Computed values

Crystal; Symmetry; Case; Method; Result
AgBiF4; I4_1/amd, no. 141; -; HSE12s; lowest optical-branch frequency at the BZ center (negative for an imaginary mode) -67.57 cm-1
AlPd3; Pm-3m, no. 221; -; PBEsol; lowest optical-branch frequency at the BZ center (negative for an imaginary mode) 129.0 cm-1
InAl3P2Sb2; R3m, no. 160; +1% biaxial strain in the (0001) plane; r²SCAN; lowest optical-branch frequency at the BZ center (negative for an imaginary mode) 45.35 cm-1
titanium monosulphide; P-62m, no. 189; -; HISS; lowest optical-branch frequency at the BZ center (negative for an imaginary mode) 98.05 cm-1
copper(I) tetrathiophosphate; P-43m, no. 215; -; r²SCAN; lowest optical-branch frequency at the BZ center (negative for an imaginary mode) 75.35 cm-1
CaAg2Se2; P-3m1, no. 164; -; vdW-DF2; lowest optical-branch frequency at the BZ center (negative for an imaginary mode) 51.39 cm-1
Ba2HFI2; P-4m2, no. 115; +0.8% uniaxial strain along [110]; r²SCAN; "lowest optical-branch frequency at the BZ center (negative for an imaginary mode) 63.98 cm-1; average high-frequency dielectric constant 3.818; long-wavelength index of refraction (isotropic average) 1.954"
Ti7TaC4; R3m, no. 160; -; HSE06; lowest optical-branch frequency at the BZ center (negative for an imaginary mode) 165.9 cm-1
TiNbAl6; Cmmm, no. 65; -; PBEsol; "lowest optical-branch frequency at the BZ center (negative for an imaginary mode) 164.8 cm-1; λ 0.122; electron mean free path at 300 K 17.68 nm"
K2AgIrCl6; P-3m1, no. 164; -; MACE-MPA-0 (machine-learned potential); lowest optical-branch frequency at the BZ center (negative for an imaginary mode) -30.32 cm-1
B4 zinc monoxide; -; +1% uniaxial strain along [1-100], other dimensions held; PET-OMAD-S+D3(BJ) (machine-learned potential); lowest optical-branch frequency at the BZ center (negative for an imaginary mode) 83.82 cm-1
Cu2Al3; P-3m1; -1% uniaxial strain along [11-20]; EAM (force field); lowest optical-branch frequency at the BZ center (negative for an imaginary mode) 180.9 cm-1